{"compound": "rhombohedral HgMnCl4", "space_group": "R-3m", "method": "r2SCAN+U+rVV10", "minimum manganese–chlorine bond distance d_min [Å]": 2.57, "minimum mercury–chlorine bond distance d_min [Å]": 2.67}
{"compound": "triclinic C12H14N2O7S", "space_group": "P-1", "method": "r2SCAN+rVV10", "minimum hydrogen–oxygen bond distance d_min [Å]": 0.97, "minimum hydrogen–nitrogen bond distance d_min [Å]": 1.01, "minimum carbon–hydrogen bond distance d_min [Å]": 1.08, "minimum carbon–oxygen bond distance d_min [Å]": 1.23, "minimum carbon–nitrogen bond distance d_min [Å]": 1.34, "shortest C–C distance [Å]": 1.38}
{"compound": "BaNi3Ga2", "space_group": "C2/m", "method": "r²SCAN", "shortest Ni–Ni distance [Å]": 2.31, "minimum nickel–gallium bond distance d_min [Å]": 2.36, "minimum barium–nickel bond distance d_min [Å]": 3.05}
{"compound": "cubic Cs4LiCa3Br12", "space_group": "Im-3m", "method": "r2SCAN+rVV10", "minimum lithium–bromine bond distance d_min [Å]": 2.73, "minimum calcium–bromine bond distance d_min [Å]": 2.79, "minimum cesium–bromine bond distance d_min [Å]": 3.95}
{"compound": "tetragonal YbMn4Al8", "space_group": "I4/mmm", "method": "r²SCAN", "shortest Mn–Mn distance [Å]": 2.54, "minimum manganese–aluminum bond distance d_min [Å]": 2.57, "minimum ytterbium–aluminum bond distance d_min [Å]": 3.04}
{"compound": "orthorhombic V5CrRu6", "space_group": "Cmmm", "method": "r²SCAN", "minimum vanadium–ruthenium bond distance d_min [Å]": 2.55, "minimum chromium–ruthenium bond distance d_min [Å]": 2.62}
{"compound": "monoclinic Ti4Cu2Ga5", "space_group": "P2/m", "method": "r²SCAN", "shortest Cu–Cu distance [Å]": 2.41, "minimum copper–gallium bond distance d_min [Å]": 2.48, "shortest Ga–Ga distance [Å]": 2.63, "minimum titanium–copper bond distance d_min [Å]": 2.70}
{"compound": "monoclinic KTlOsF6", "space_group": "C2", "method": "r²SCAN", "minimum osmium–fluorine bond distance d_min [Å]": 1.91, "minimum potassium–fluorine bond distance d_min [Å]": 2.59, "minimum thallium–fluorine bond distance d_min [Å]": 2.70}
{"compound": "FrYS2", "space_group": "P63/mmc", "method": "r2SCAN+rVV10", "minimum yttrium–sulfur bond distance d_min [Å]": 2.77, "minimum francium–sulfur bond distance d_min [Å]": 3.52}
{"compound": "monoclinic CsTlCl4", "space_group": "P21/c", "method": "r2SCAN+rVV10", "minimum thallium–chlorine bond distance d_min [Å]": 2.41, "minimum cesium–chlorine bond distance d_min [Å]": 3.51}
{"compound": "RbRu2(P2O7)2", "space_group": "P-1", "method": "r²SCAN", "minimum phosphorus–oxygen bond distance d_min [Å]": 1.50, "minimum ruthenium–oxygen bond distance d_min [Å]": 1.97, "minimum rubidium–oxygen bond distance d_min [Å]": 2.63}
{"compound": "hexagonal Y3Mg3Ir2Pt", "space_group": "P-62m", "method": "r²SCAN", "minimum magnesium–platinum bond distance d_min [Å]": 2.70, "minimum magnesium–iridium bond distance d_min [Å]": 2.80, "minimum yttrium–iridium bond distance d_min [Å]": 2.98}
{"compound": "antiperovskite Nd3InC", "method": "r²SCAN", "minimum neodymium–carbon bond distance d_min [Å]": 2.57, "minimum neodymium–indium bond distance d_min [Å]": 3.63}
{"compound": "triclinic C24H38N2O4", "space_group": "P-1", "method": "r2SCAN+rVV10", "minimum hydrogen–nitrogen bond distance d_min [Å]": 1.04, "minimum carbon–hydrogen bond distance d_min [Å]": 1.08, "minimum carbon–oxygen bond distance d_min [Å]": 1.26, "shortest C–C distance [Å]": 1.37}
{"compound": "tetragonal CaNd2S2F4", "space_group": "I4/mmm", "method": "r²SCAN", "minimum calcium–fluorine bond distance d_min [Å]": 2.37, "minimum neodymium–fluorine bond distance d_min [Å]": 2.53, "minimum neodymium–sulfur bond distance d_min [Å]": 2.90}
{"compound": "rhombohedral HfV(PO4)3", "space_group": "R3c", "method": "r²SCAN", "minimum phosphorus–oxygen bond distance d_min [Å]": 1.50, "minimum vanadium–oxygen bond distance d_min [Å]": 1.81, "minimum hafnium–oxygen bond distance d_min [Å]": 2.03}